{"formula": "hexagonal CaMgZn", "sg": "P-62m, no. 189", "xc": "r²SCAN", "single-crystal elastic constant C11 [GPa]": 59.9, "single-crystal elastic constant C12 [GPa]": 21.4, "single-crystal elastic constant C13 [GPa]": 34.2, "single-crystal elastic constant C33 [GPa]": 44.1, "single-crystal elastic constant C44 [GPa]": 31.3}
{"formula": "tetragonal RhAuSn4", "sg": "P4/mmm, no. 123", "xc": "r²SCAN", "single-crystal elastic constant C11 [GPa]": 123, "single-crystal elastic constant C12 [GPa]": 80.7, "single-crystal elastic constant C13 [GPa]": 74.0, "single-crystal elastic constant C33 [GPa]": 124, "single-crystal elastic constant C44 [GPa]": 23.2, "single-crystal elastic constant C66 [GPa]": 26.3}
{"formula": "tetragonal Tb2Cu2In", "sg": "P4/mbm, no. 127", "xc": "r²SCAN", "single-crystal elastic constant C11 [GPa]": 114, "single-crystal elastic constant C12 [GPa]": 59.8, "single-crystal elastic constant C13 [GPa]": 63.2, "single-crystal elastic constant C33 [GPa]": 103, "single-crystal elastic constant C44 [GPa]": 42.0, "single-crystal elastic constant C66 [GPa]": 33.0}
{"formula": "monoclinic PrY3S6", "sg": "P21/m, no. 11", "xc": "r²SCAN", "single-crystal elastic constant C11 [GPa]": 126, "single-crystal elastic constant C12 [GPa]": 38.0, "single-crystal elastic constant C13 [GPa]": 55.3, "single-crystal elastic constant C22 [GPa]": 133, "single-crystal elastic constant C23 [GPa]": 51.2, "single-crystal elastic constant C33 [GPa]": 137}
{"formula": "tetragonal W3Si4", "sg": "I4/mmm, no. 139", "xc": "r²SCAN", "single-crystal elastic constant C11 [GPa]": 415, "single-crystal elastic constant C12 [GPa]": 159, "single-crystal elastic constant C13 [GPa]": 144, "single-crystal elastic constant C33 [GPa]": 509, "single-crystal elastic constant C44 [GPa]": 229, "single-crystal elastic constant C66 [GPa]": 237}
{"formula": "orthorhombic Y2NiRhAl", "sg": "Imm2, no. 44", "xc": "r²SCAN", "single-crystal elastic constant C44 [GPa]": 17.9, "single-crystal elastic constant C55 [GPa]": 49.7, "single-crystal elastic constant C66 [GPa]": 32.4}
{"formula": "CaCu2Au4", "sg": "I4/mmm", "xc": "r²SCAN", "single-crystal elastic constant C11 [GPa]": 139, "single-crystal elastic constant C12 [GPa]": 109, "single-crystal elastic constant C13 [GPa]": 81.5, "single-crystal elastic constant C33 [GPa]": 205, "single-crystal elastic constant C44 [GPa]": 15.4, "single-crystal elastic constant C66 [GPa]": 30.0}
{"formula": "Y2PtB10", "sg": "Pbam", "xc": "r²SCAN", "single-crystal elastic constant C44 [GPa]": 73.5, "single-crystal elastic constant C55 [GPa]": 77.5, "single-crystal elastic constant C66 [GPa]": 203}
{"formula": "trigonal AgZnCrF6", "sg": "P-31c, no. 163", "xc": "r²SCAN+U", "single-crystal elastic constant C11 [GPa]": 111, "single-crystal elastic constant C12 [GPa]": 68.6, "single-crystal elastic constant C13 [GPa]": 42.9, "single-crystal elastic constant C33 [GPa]": 50.4, "single-crystal elastic constant C44 [GPa]": 15.5, "single-crystal elastic constant C15 [GPa]": 6.0}
{"formula": "monoclinic MnSiO3", "sg": "C2/c, no. 15", "xc": "r²SCAN+U", "single-crystal elastic constant C44 [GPa]": 62.5, "single-crystal elastic constant C55 [GPa]": 37.4, "single-crystal elastic constant C66 [GPa]": 49.7, "single-crystal elastic constant C15 [GPa]": 28.8, "single-crystal elastic constant C25 [GPa]": 16.9, "single-crystal elastic constant C35 [GPa]": 28.6}
{"formula": "triclinic Co(C4H6N8)(N3)2", "sg": "P-1, no. 2", "xc": "r²SCAN+rVV10", "single-crystal elastic constant C44 [GPa]": 36.1, "single-crystal elastic constant C55 [GPa]": 7.5, "single-crystal elastic constant C66 [GPa]": 7.1, "single-crystal elastic constant C14 [GPa]": -3.1, "single-crystal elastic constant C15 [GPa]": -9.0, "single-crystal elastic constant C16 [GPa]": -8.1}
{"formula": "monoclinic La3Au2As4", "sg": "C2/m, no. 12", "xc": "r²SCAN+rVV10", "single-crystal elastic constant C55 [GPa]": 32.5, "single-crystal elastic constant C66 [GPa]": 27.1, "single-crystal elastic constant C15 [GPa]": -7.2, "single-crystal elastic constant C25 [GPa]": -5.6, "single-crystal elastic constant C35 [GPa]": -9.8}
{"formula": "triclinic RhS2O6F2", "sg": "P-1, no. 2", "xc": "r²SCAN+rVV10", "single-crystal elastic constant C24 [GPa]": -8.4, "single-crystal elastic constant C25 [GPa]": -2.9, "single-crystal elastic constant C26 [GPa]": 1.9, "single-crystal elastic constant C34 [GPa]": 4.1, "single-crystal elastic constant C35 [GPa]": -2.6, "single-crystal elastic constant C36 [GPa]": -0.3}
{"formula": "monoclinic Sr3CrSn2O9", "sg": "C2/m, no. 12", "xc": "r²SCAN+U", "single-crystal elastic constant C46 [GPa]": 2.3}
{"formula": "monoclinic MgPt2", "sg": "C2/m, no. 12", "xc": "r²SCAN", "single-crystal elastic constant C44 [GPa]": 100, "single-crystal elastic constant C55 [GPa]": 63.7, "single-crystal elastic constant C66 [GPa]": 91.0, "single-crystal elastic constant C15 [GPa]": 25.4, "single-crystal elastic constant C25 [GPa]": 6.4, "single-crystal elastic constant C35 [GPa]": -23.8}
{"formula": "orthorhombic Mg8Ga2Al", "sg": "Immm, no. 71", "xc": "r²SCAN", "single-crystal elastic constant C44 [GPa]": 29.9, "single-crystal elastic constant C55 [GPa]": 5.1, "single-crystal elastic constant C66 [GPa]": 28.8}
{"formula": "monoclinic SrYAuSe3", "sg": "P21/m, no. 11", "xc": "r²SCAN+rVV10", "single-crystal elastic constant C46 [GPa]": 1.7}
{"formula": "tetragonal MgPt5Sb", "sg": "P4/mmm, no. 123", "xc": "r²SCAN", "single-crystal elastic constant C11 [GPa]": 262, "single-crystal elastic constant C12 [GPa]": 155, "single-crystal elastic constant C13 [GPa]": 152, "single-crystal elastic constant C33 [GPa]": 261, "single-crystal elastic constant C44 [GPa]": 83.6, "single-crystal elastic constant C66 [GPa]": 105}
{"formula": "monoclinic RbAuI3", "sg": "C2/m, no. 12", "xc": "r²SCAN+rVV10", "single-crystal elastic constant C11 [GPa]": 23.8, "single-crystal elastic constant C12 [GPa]": 8.2, "single-crystal elastic constant C13 [GPa]": 13.7, "single-crystal elastic constant C22 [GPa]": 29.5, "single-crystal elastic constant C23 [GPa]": 13.0, "single-crystal elastic constant C33 [GPa]": 16.2}
{"formula": "vlodavetsite (Ca2Al(SO4)2ClF2·4H2O)", "xc": "r²SCAN", "single-crystal elastic constant C16 [GPa]": 6.0}
{"formula": "TaFe4In", "sg": "F-43m", "xc": "r²SCAN", "single-crystal elastic constant C11 [GPa]": 267, "single-crystal elastic constant C12 [GPa]": 119, "single-crystal elastic constant C44 [GPa]": 107}
{"formula": "rhombohedral C8H12FeK2N12", "sg": "R-3, no. 148", "xc": "r²SCAN+rVV10", "single-crystal elastic constant C11 [GPa]": 36.1, "single-crystal elastic constant C12 [GPa]": 17.6, "single-crystal elastic constant C13 [GPa]": 15.0, "single-crystal elastic constant C33 [GPa]": 24.1, "single-crystal elastic constant C44 [GPa]": 5.5, "single-crystal elastic constant C14 [GPa]": 1.8}
{"formula": "orthorhombic LaHfCo6B4", "sg": "Pmmm, no. 47", "xc": "r²SCAN", "single-crystal elastic constant C11 [GPa]": 331, "single-crystal elastic constant C12 [GPa]": 155, "single-crystal elastic constant C13 [GPa]": 154, "single-crystal elastic constant C22 [GPa]": 398, "single-crystal elastic constant C23 [GPa]": 99.7, "single-crystal elastic constant C33 [GPa]": 406}
{"formula": "rhombohedral MgGa2HfO6", "sg": "R3, no. 146", "xc": "r²SCAN", "single-crystal elastic constant C11 [GPa]": 337, "single-crystal elastic constant C12 [GPa]": 163, "single-crystal elastic constant C13 [GPa]": 109, "single-crystal elastic constant C33 [GPa]": 279, "single-crystal elastic constant C44 [GPa]": 75.6, "single-crystal elastic constant C14 [GPa]": 19.2}